AgSe$_4$ (space group No. 14) by r2SCAN+rVV10 => interband imaginary permittivity ε″ at 3 eV 3.7, interband imaginary permittivity ε″ at 5 eV 6.2
Sc$_8$C$_3$NS$_4$ (space group No. 166) by DFT-r2SCAN => interband imaginary permittivity ε″ at 0.5 eV 0.39, interband imaginary permittivity ε″ at 0.75 eV 0.12, interband imaginary permittivity ε″ at 1 eV 0.06, interband imaginary permittivity ε″ at 1.25 eV 0.08, interband imaginary permittivity ε″ at 1.5 eV 0.73, interband imaginary permittivity ε″ at 2 eV 6.2
Au$_2$Zn$_3$ (space group No. 164) by DFT-r2SCAN => interband imaginary permittivity ε″ at 3 eV 10, interband imaginary permittivity ε″ at 5 eV 4.2
Sc5ZrGa6 (space group Cmmm) by DFT-r2SCAN => interband imaginary permittivity ε″ at 0.5 eV 32, interband imaginary permittivity ε″ at 0.75 eV 26, interband imaginary permittivity ε″ at 1 eV 26, interband imaginary permittivity ε″ at 1.25 eV 35, interband imaginary permittivity ε″ at 1.5 eV 36, interband imaginary permittivity ε″ at 2 eV 26
La$_2$Cu$_4$Ga$_3$Al (space group No. 115) by DFT-r2SCAN => interband imaginary permittivity ε″ at 3 eV 9.5, interband imaginary permittivity ε″ at 5 eV 8.4
SrAu$_2$Sn$_2$ (space group No. 139) by DFT-r2SCAN => interband imaginary permittivity ε″ at 3 eV 13, interband imaginary permittivity ε″ at 5 eV 5.5
Cr4GeSiC2 (space group P-6m2) by DFT-r2SCAN => interband imaginary permittivity ε″ at 0.5 eV 40, interband imaginary permittivity ε″ at 0.75 eV 43, interband imaginary permittivity ε″ at 1 eV 42, interband imaginary permittivity ε″ at 1.25 eV 32, interband imaginary permittivity ε″ at 1.5 eV 24, interband imaginary permittivity ε″ at 2 eV 20
Ba$_2$MgAl$_2$ (space group No. 12) by DFT-r2SCAN => interband imaginary permittivity ε″ at 3 eV 9.3, interband imaginary permittivity ε″ at 5 eV 3.3
Zr$_3$Ni$_4$Si$_4$ (space group No. 71) by DFT-r2SCAN => interband imaginary permittivity ε″ at 3 eV 15, interband imaginary permittivity ε″ at 5 eV 10
ThZn4Ga3 (space group P4/mmm) by DFT-r2SCAN => interband imaginary permittivity ε″ at 0.5 eV 68, interband imaginary permittivity ε″ at 0.75 eV 50, interband imaginary permittivity ε″ at 1 eV 29, interband imaginary permittivity ε″ at 1.25 eV 23, interband imaginary permittivity ε″ at 1.5 eV 23, interband imaginary permittivity ε″ at 2 eV 25
V$_5$W$_4$Al (space group No. 123) by DFT-r2SCAN => interband imaginary permittivity ε″ at 0.5 eV 114, interband imaginary permittivity ε″ at 0.75 eV 88, interband imaginary permittivity ε″ at 1 eV 54, interband imaginary permittivity ε″ at 1.25 eV 47, interband imaginary permittivity ε″ at 1.5 eV 34, interband imaginary permittivity ε″ at 2 eV 23
Mg$_6$RhIr$_2$ (space group No. 164) by DFT-r2SCAN => interband imaginary permittivity ε″ at 3 eV 9.6, interband imaginary permittivity ε″ at 5 eV 4.7
CaNiGa$_3$Ge (space group No. 107) by DFT-r2SCAN => interband imaginary permittivity ε″ at 0.5 eV 82, interband imaginary permittivity ε″ at 0.75 eV 56, interband imaginary permittivity ε″ at 1 eV 42, interband imaginary permittivity ε″ at 1.25 eV 37, interband imaginary permittivity ε″ at 1.5 eV 28, interband imaginary permittivity ε″ at 2 eV 31
Nb$_2$Ru$_4$Zn$_3$ (space group No. 164) by DFT-r2SCAN => interband imaginary permittivity ε″ at 3 eV 27, interband imaginary permittivity ε″ at 5 eV 10
HfCu$_5$Al$_7$ (space group No. 44) by DFT-r2SCAN => interband imaginary permittivity ε″ at 0.5 eV 80, interband imaginary permittivity ε″ at 0.75 eV 53, interband imaginary permittivity ε″ at 1 eV 41, interband imaginary permittivity ε″ at 1.25 eV 35, interband imaginary permittivity ε″ at 1.5 eV 32, interband imaginary permittivity ε″ at 2 eV 30
Hf$_2$MoSb (space group No. 123) by DFT-r2SCAN => interband imaginary permittivity ε″ at 3 eV 17, interband imaginary permittivity ε″ at 5 eV 10
FeCoRh2 (space group I-4m2) by DFT-r2SCAN => interband imaginary permittivity ε″ at 0.5 eV 90, interband imaginary permittivity ε″ at 0.75 eV 67, interband imaginary permittivity ε″ at 1 eV 53, interband imaginary permittivity ε″ at 1.25 eV 47, interband imaginary permittivity ε″ at 1.5 eV 42, interband imaginary permittivity ε″ at 2 eV 36
Zr2ZnB2 (space group Cmmm, #65) by DFT-r2SCAN => interband imaginary permittivity ε″ at 3 eV 15, interband imaginary permittivity ε″ at 5 eV 9.3
LaSbS (space group No. 129) by r2SCAN+rVV10 => interband imaginary permittivity ε″ at 3 eV 6.4, interband imaginary permittivity ε″ at 5 eV 11
YNi$_3$Si (space group No. 99) by DFT-r2SCAN => interband imaginary permittivity ε″ at 3 eV 9.5, interband imaginary permittivity ε″ at 5 eV 5.7
Sc$_6$InGa$_5$ (space group No. 71) by DFT-r2SCAN => interband imaginary permittivity ε″ at 3 eV 15, interband imaginary permittivity ε″ at 5 eV 8.9
SrZrZn4 (space group P6/mmm) by DFT-r2SCAN => interband imaginary permittivity ε″ at 3 eV 9.2, interband imaginary permittivity ε″ at 5 eV 6.1
Mg6In2N (space group P4/mmm) by DFT-r2SCAN => interband imaginary permittivity ε″ at 3 eV 13, interband imaginary permittivity ε″ at 5 eV 2.5
BaRhSn4 (space group Cmcm) by DFT-r2SCAN => interband imaginary permittivity ε″ at 3 eV 12, interband imaginary permittivity ε″ at 5 eV 6.1
Sc6Si2AsSe3 (space group C2/m) by DFT-r2SCAN => interband imaginary permittivity ε″ at 0.5 eV 1.0, interband imaginary permittivity ε″ at 0.75 eV 4.6, interband imaginary permittivity ε″ at 1 eV 9.4, interband imaginary permittivity ε″ at 1.25 eV 13, interband imaginary permittivity ε″ at 1.5 eV 14, interband imaginary permittivity ε″ at 2 eV 13
Sr$_4$ZnTi$_3$O$_{12}$ (space group No. 229) by DFT-r2SCAN => interband imaginary permittivity ε″ at 3 eV 0.19, interband imaginary permittivity ε″ at 5 eV 5.1
MgIrPdGa (space group F-43m) by DFT-r2SCAN => interband imaginary permittivity ε″ at 0.5 eV 51, interband imaginary permittivity ε″ at 0.75 eV 37, interband imaginary permittivity ε″ at 1 eV 29, interband imaginary permittivity ε″ at 1.25 eV 20, interband imaginary permittivity ε″ at 1.5 eV 17, interband imaginary permittivity ε″ at 2 eV 12
Ni$_2$Pt$_2$Cu (space group No. 71) by DFT-r2SCAN => interband imaginary permittivity ε″ at 3 eV 12, interband imaginary permittivity ε″ at 5 eV 5.4
La2Pt3Ga4Sn (space group P-4m2) by DFT-r2SCAN => interband imaginary permittivity ε″ at 3 eV 11, interband imaginary permittivity ε″ at 5 eV 8.8
Yb2PdGe6 (space group Amm2) by DFT-r2SCAN => interband imaginary permittivity ε″ at 0.5 eV 100, interband imaginary permittivity ε″ at 0.75 eV 69, interband imaginary permittivity ε″ at 1 eV 37, interband imaginary permittivity ε″ at 1.25 eV 30, interband imaginary permittivity ε″ at 1.5 eV 24, interband imaginary permittivity ε″ at 2 eV 18
CaCu (space group No. 194) by r2SCAN+rVV10 => interband imaginary permittivity ε″ at 0.5 eV 58, interband imaginary permittivity ε″ at 0.75 eV 34, interband imaginary permittivity ε″ at 1 eV 15, interband imaginary permittivity ε″ at 1.25 eV 17, interband imaginary permittivity ε″ at 1.5 eV 12, interband imaginary permittivity ε″ at 2 eV 5.3
La$_2$PtTe (space group No. 194) by r2SCAN+rVV10 => interband imaginary permittivity ε″ at 0.5 eV 73, interband imaginary permittivity ε″ at 0.75 eV 24, interband imaginary permittivity ε″ at 1 eV 12, interband imaginary permittivity ε″ at 1.25 eV 13, interband imaginary permittivity ε″ at 1.5 eV 10, interband imaginary permittivity ε″ at 2 eV 7.3